DFT results

CaCd2 (space group P63/mmc) by DFT (PBEsol) → cell volume V 289.3 Å³, number of formula units Z 4
CrSnO4 (space group #14) by r²SCAN+U → volume of the conventional unit cell (Z = 2) 129.0 Å³